First-principles data

We ran r2SCAN+rVV10 on Cs$_{3}$SrSn$_{2}$Cl$_{9}$ (P-3m1, no. 164) and found that its valence-band separation E$_{v1}$ − E$_{v2}$ is 2.36 eV. When SrCu$_{2}$Se$_{2}$ (P-3m1, no. 164) is calculated with DFT-r2SCAN, the energy above the convex hull is 68 meV atom⁻¹, the cohesion energy is 3.91 eV/atom and the mass per unit volume is 5.88 g/cc. We ran DFT-r2SCAN on K$_{3}$NaSi$_{4}$ (P2$_{1}$/c, no. 14) and found that its frequency of the strongest IR mode is 187 cm^-1, its I$_{IR}$ of the strongest band is 197 km/mol, its infrared intensity sum is 1030 km/mol and its highest LO frequency of the IR-active modes is 497 cm^-1. We ran DFT-r2SCAN on Cu$_{4}$PtO$_{5}$ (P2/m, no. 10) (at 600 K) and found that its phonon frequency at 50% of cumulative κ$_{lat}$ (grain size 100 nm) is 81 cm^-1 and its phonon frequency at 90% of cumulative κ$_{lat}$ (grain size 100 nm) is 199 cm^-1. We ran DFT-r2SCAN on Mg$_{2}$Cu$_{2}$Zn (Immm, no. 71) and found that its average Bader volume of Mg is 6.7 Å^3, its average Bader volume of Cu is 23.0 Å^3 and its average Bader volume of Zn is 20.2 Å^3. When a chlorine interstitial ($\mathrm{Cl_{i}}$) in Bi$_{12}$SnO$_{20}$ (I23, no. 197) is calculated with r2SCAN, against HSE06's band edges, the position of the defect's donor level below E$_{CBM}$ is 2.44 eV, the E$_{A}$ − E$_{V}$ is 1.07 eV and the deepest defect energy level (above the VBM or below the CBM, whichever is closer) is 1.07 eV. When VSbO$_{5}$ (C2/c, no. 15) is calculated with DFT-r2SCAN, the energy above the convex hull is 0.0 meV atom⁻¹, the cohesion energy is 5.04 eV/atom, the mass per unit volume is 4.17 g/cc and the SOC-corrected formation energy is -1.975 eV/atom. When chalcopyrite CdGeP2 (I-42d) is calculated with DFT-r2SCAN, the K$_{0}$ is 74 GPa.